Pm-3m NdB6(111) on P3121 BaZnO2(0001) was studied in r2SCAN+rVV10 (remark: this method failed a lab check: work of separation), where its work of separation (WoS) equals 1.88 J/m2. Within r2SCAN+U, Ni2O3 (Ia-3) is found to have a mean Ni Bader volume of 7.9 Å3 and a mean O Bader volume of 10.5 Å3. LiBe2AlS4 (Pc) was studied in HSEsol, where its calculated band gap equals 4.72 eV. Within r²SCAN, inverse Heusler CoMn$_2$Si is found to have a B$_0$ of 167 GPa. LiPb2MnO6 (R3) was studied in r²SCAN, where its Mn quadrupolar coupling magnitude equals 0.983 MHz and its highest Mn NQR frequency equals 0.295 MHz. Within r2SCAN+rVV10, Ca$_6$Si$_2$O (No. 14) is found to have an elongation of the Wulff shape of 1, a flatness of the minimum-surface-energy crystal shape of 1.021, a proportion of the equilibrium particle surface occupied by the dominant facet type of 33 %, a ⟨γ⟩_Wulff of 0.74 J/m2, a formation energy ΔE$_f$ for a 5 nm crystallite of -0.898 eV per atom and an equilibrium morphology sphericity of 0.91. Within phonons alone in r2SCAN, at 300 K, Ho$_4$Sb$_3$Te (No. 47) is found to have an electron mean free path λ at 300 K (r2SCAN) of 14.8 nm. Within r²SCAN, V$_2$AuPdS$_4$ (No. 164) is found to have a calculated band gap in the presence of spin-orbit coupling of 0.00 eV.